Computed values

ZnSc2CaN (P4/mmm)
functional: r2SCAN
unit-cell volume (5 atoms): 93.65 Å³
volume per atom: 18.73 Å³

In2Mg2Se4S (P-3m1)
functional: vdW-DF3-opt2
volume of the unit cell: 224.9 Å³
number of atoms in the cell: 9

LiTlCr4O9 (C2/m)
functional: PBE+U
unit-cell volume (60 atoms): 782.4 Å³

Sr3Rh7Cu2 (R-3m)
functional: PET-OMat-S (machine-learned potential)
unit cell volume (hexagonal axes): 656.2 Å³
number of atoms in the cell: 36
volume per atom: 18.23 Å³

Sn2GeN4 (Imma)
functional: LDA
unit cell volume (28 atoms): 341.5 Å³

IrTaNb2 (P42/mmc)
functional: PBEsol
volume of the conventional unit cell (8 atoms): 133.6 Å³

CuMg2InSe4 (Cm)
functional: r2SCAN+rVV10
volume of the unit cell: 402.1 Å³
number of atoms in the cell: 16

SnBiSbO6 (P312)
functional: r2SCAN
volume of the unit cell: 123.4 Å³
number of formula units Z: 1

BiSeCl (Pnma)
functional: r2SCAN+rVV10
volume of the conventional unit cell: 324.0 Å³
number of formula units Z: 4

gamma-Ge3N4 (Fd-3m)
functional: PBE
conventional cell volume (Z = 8): 574.6 Å³

RbLi2ScF6 (R3m)
functional: r2SCAN
conventional cell volume (hexagonal axes, Z = 3): 437.4 Å³

BeAu2F4 (I-42m)
functional: r2SCAN
conventional cell volume (14 atoms): 201.6 Å³
volume per atom: 14.40 Å³